Computed values

Crystal; Space group; Method; Remark; Result
CoMn₃O₄; Pm; HSE06; -; "unit-cell volume 103.0 Å³; number of formula units Z 1; volume per atom 12.87 Å³"
GaBNSb; Cmm2; rVV10; -; "unit-cell volume 150.4 Å³; number of atoms in the cell 8"
Cu₂CdSnSTe₃; Cm; r2SCAN; -; "unit-cell volume 444.1 Å³; number of atoms in the cell 16"
YNiP₂; I-4m2; HSE06; -; "unit-cell volume 131.4 Å³; number of atoms in the cell 8"
YFe2SiP; I4mm; PBEsol; -; "unit-cell volume 138.7 Å³; number of formula units Z 2"
MgIrGa; I4mm; PBEsol; -; "unit-cell volume (Z = 2) 90.22 Å³; volume per atom 15.04 Å³"
C18H15Br2NO2; Pc; r²SCAN+rVV10; -; "unit-cell volume 823.8 Å³; number of formula units Z 2"
CsZn₄GeAs₂; P4/mmm; r2SCAN; -; unit-cell volume (Z = 1) 182.4 Å³
MgOsSi; P4/nmm; r2SCAN; -; "unit-cell volume (Z = 2) 100.7 Å³; volume per atom 16.79 Å³"
tetragonal Ba₂YCu₃O₆; -; r2SCAN; -; "unit-cell volume (Z = 1) 176.2 Å³; volume per atom 14.68 Å³"
V₄NbGe₄; I4/m; PET-OMat-S (machine-learned potential); -; unit-cell volume (18 atoms) 281.3 Å³
HfZrO4; I-4m2; PET-OMat-S (machine-learned potential); -; "unit-cell volume 172.4 Å³; number of atoms in the cell 12"
Sc3NS3; Pnma; HSE06; -; "unit-cell volume (28 atoms) 494.2 Å³; volume per atom 17.65 Å³"
C15 TaCo₂; Fd-3m; r2SCAN; -; "unit-cell volume 308.2 Å³; number of formula units Z 8"
Cu₃FeSi₄; R3; PET-OMat-S (machine-learned potential); -; "unit-cell volume (hexagonal axes) 298.5 Å³; number of formula units Z 3; volume per atom 12.44 Å³"
NbMo₃Al₄; I4mm; r2SCAN; -; "unit-cell volume (Z = 2) 251.4 Å³; volume per atom 15.71 Å³"
Cd₉Sb₄As₂; C2/m; HSE06+D3; -; "unit-cell volume (Z = 2) 770.4 Å³; volume per atom 25.68 Å³"
Sr2NiSi3; Pmm2; MS-PBEl; -; unit-cell volume (Z = 1) 135.1 Å³
Ag₂CoSnS₄; I-42m; HSE06; not the ground state; "unit-cell volume 368.6 Å³; number of atoms in the cell 16; volume per atom 23.03 Å³"
NiAlGe; F-43m; MACE-MPA-0 (machine-learned potential); -; unit-cell volume (Z = 4) 181.7 Å³
Bi2Se3; Cm; rVV10; -; unit-cell volume (10 atoms) 303.5 Å³
ScAgSe₂; R3m; LDA; -; "unit-cell volume (hexagonal axes) 266.6 Å³; number of formula units Z 3; volume per atom 22.22 Å³"
HfZr₃O₈; Cmmm; PET-OMAD-S+D3(BJ) (machine-learned potential); -; "unit-cell volume 298.8 Å³; number of formula units Z 2; volume per atom 12.45 Å³"
C6H10N2Na2O10S2Zn; P21/c; r²SCAN+rVV10; -; "unit-cell volume 667.9 Å³; number of atoms in the cell 66; volume per atom 10.12 Å³"
Ag₃Bi₃TiSe₈; R-3m; r²SCAN+rVV10; -; "unit-cell volume (hexagonal axes) 1132 Å³; number of formula units Z 3; volume per atom 25.15 Å³"
In3N2As; Cm; HSE12; -; "unit-cell volume 225.4 Å³; number of atoms in the cell 12; volume per atom 18.78 Å³"
KAcSn₂Cl₈; P-1; r²SCAN+rVV10; -; unit-cell volume (12 atoms) 379.9 Å³
K₈SbP₅; Amm2; PBE+D3(BJ); -; unit-cell volume (28 atoms) 850.9 Å³
Pd₂BiTe; P-6m2; r2SCAN; -; "unit-cell volume (4 atoms) 88.80 Å³; volume per atom 22.20 Å³"
full-Heusler Ni₂NbSn; -; BEEF-vdW; -; unit-cell volume (16 atoms) 241.1 Å³
Tl₂Ti₂AsPSe₁₀; Cm; AM05; -; "unit-cell volume 929.9 Å³; number of atoms in the cell 32"
ZrTa₂AlC₂; P6₃/mmc; r2SCAN; -; "unit-cell volume (Z = 2) 167.0 Å³; volume per atom 13.92 Å³"